Simulation summary

Nd2Pt2O7 (space group Fd-3m), at 600 K; r2SCAN; median mean free path of heat carriers 68 nm; median vg (heat carriers) 2.9 km s⁻¹; median τ of heat-carrying phonons 24 ps
BaB4S7 (space group Pmn21), at T = 300 K; r2SCAN; median mean free path of heat carriers 100 nm; median vg (heat carriers) 3.0 km s⁻¹; median τ of heat-carrying phonons 23 ps
Y3BO3S3 (space group P-1), at T = 600 K; r2SCAN; median mean free path of heat carriers 13 nm; median vg (heat carriers) 3.1 km s⁻¹; median τ of heat-carrying phonons 3.7 ps
VCuLiO4 (space group Imma), at T = 300 K; r2SCAN; median mean free path of heat carriers 10 nm; median vg (heat carriers) 3.3 km s⁻¹; median τ of heat-carrying phonons 3.2 ps
monoclinic TiBa2O4, at T = 300 K; r2SCAN; median mean free path of heat carriers 13 nm; median vg (heat carriers) 2.1 km s⁻¹; median τ of heat-carrying phonons 5.6 ps
BaPr2ZnO5 (space group I4/mcm), at 600 K; r2SCAN; median mean free path of heat carriers 7.3 nm; median vg (heat carriers) 2.6 km s⁻¹; median τ of heat-carrying phonons 2.9 ps
Zn2PdF6 (space group P-31m), at 300 K; r2SCAN; median mean free path of heat carriers 33 nm; median vg (heat carriers) 2.4 km s⁻¹; median τ of heat-carrying phonons 12 ps
CrAl3O6 (space group Pc), at T = 300 K; r2SCAN+U; median mean free path of heat carriers 82 nm; median vg (heat carriers) 5.7 km s⁻¹; median τ of heat-carrying phonons 12 ps